Simulation summary

MgH$_{2}$ [Pnma] was studied in r2SCAN, where its convex hull distance ΔE$_{hull}$ equals 95 meV atom⁻¹, its E$_{coh}$ equals 2.30 eV atom⁻¹ and its crystal density equals 1.79 g/cc. Experimentally, MgH2 (P42/mnm) has a cohesive energy of 2.27 eV per atom. Experimentally, MgH2 (tetragonal, P42/mnm) has a density of 1.45 g/cm³ (298 K).

Within HSE06, CrHfTaO$_{6}$ [P4$_{2}$nm] is found to have a computed bandgap energy of 4.10 eV.

an Al$_{6}$Ge$_{5}$(0001) slab [R-3c] (Ge-terminated, with 3 Al beneath, from the bulk band edges) was studied in r2SCAN, where its conduction band minimum below the vacuum level equals 4.38 eV.

Within r2SCAN, MgGaAlO$_{4}$ [P4$_{1}$22] is found to have a Bader volume averaged over Mg sites of 4.3 Å3, a Bader volume averaged over Ga sites of 6.8 Å3, a Bader volume averaged over Al sites of 3.7 Å3 and a Bader volume averaged over O sites of 13.3 Å3.

Within r2SCAN, Li₂CeAlH₈ [P1̄] is found to have a Ce atomic magnetic moment μ(Ce) of 0.91 μ_B.

A 2D form of AgCuS$_{6}$ [C2/m] (1 layer) was studied in r2SCAN+D4 (remark: doubtful: the cell's symmetry or starting geometry may have kept it from a lower structure), where its cleavage energy equals 0.31 J m⁻².

Rb$_{2}$Cu$_{2}$ZrTe$_{4}$ [C222] was studied in r2SCAN+rVV10, where its VB1–VB2 splitting equals 0.48 eV.

Within r2SCAN+U, YMnO$_{4}$ [I4$_{1}$/amd] is found to have a shear modulus of elasticity of 51.0 GPa, an E-modulus of 136 GPa, a Poisson's ratio σ of 0.33, a crystal density of 4.40 g/cc, a bulk modulus under hydrostatic loading of 132 GPa and a universal anisotropy factor A$_{U}$ of 2.5.

MgZrN$_{2}$ [R-3m] was studied in LC-ωPBE, where its computed minimum direct band gap equals 8.223 eV.

Within r2SCAN, Ni6B2As [Immm] is found to have a CIELAB lightness L* of 79, a CIELAB a* of -1, a CIELAB b* of 6 and a CIE 1976 a,b chroma of 6.

a Ca$_{2}$Pd$_{2}$Ga(11-1) slab [C2/c] (Ga-terminated, with Ca beneath) was studied in r2SCAN, where its workfunction equals 3.12 eV.

SrCu$_{2}$Zn$_{2}$ [I4/mmm] was studied in r2SCAN, where its plasma energy ħω_p equals 6.07 eV, its √⟨v_F²⟩ equals 7.35 ×10⁵ m/s, its product of resistivity and mean free path equals 11.1 ×10⁻¹⁶ Ω m², its minimum unscreened plasma frequency equals 5.02 eV, its largest principal plasma frequency equals 6.54 eV and its figure of merit ρλ along the optimal transport axis equals 9.66 ×10⁻¹⁶ Ω m².

Within r2SCAN, BaIn$_{2}$F$_{8}$ [C2/m] is found to have an elastic constant C$_{44}$ of 41.7 GPa, an elastic constant C$_{55}$ of 52.9 GPa, an elastic constant C$_{66}$ of 13.4 GPa, an elastic constant C$_{15}$ of -2.4 GPa, an elastic constant C$_{25}$ of -19.9 GPa and an elastic constant C$_{35}$ of -15.1 GPa.

Ag$_{2}$Au$_{4}$Ga [C2/m] was studied in r2SCAN, where its plasma energy ħω_p equals 6.51 eV, its √⟨v_F²⟩ equals 10.4 ×10⁵ m/s, its product of resistivity and mean free path equals 12.7 ×10⁻¹⁶ Ω m², its minimum unscreened plasma frequency equals 5.56 eV, its largest principal plasma frequency equals 7.12 eV and its figure of merit ρλ along the optimal transport axis equals 10.9 ×10⁻¹⁶ Ω m².

hexagonal ZrNi$_{3}$(0001)/rhombohedral LaAlO$_{3}$(0001) was studied in r2SCAN+rVV10 with HSE06 band edges (remark: this method failed a lab check: a barrier's change between two metals on one substrate), where its φ$_{Bn}$ equals 0.63 eV and its φ$_{Bp}$ equals 4.62 eV.

TiAuAl [F-43m] (on the lattice of HfAuAl) was studied in LAK, where its computed minimum direct band gap equals 1.047 eV.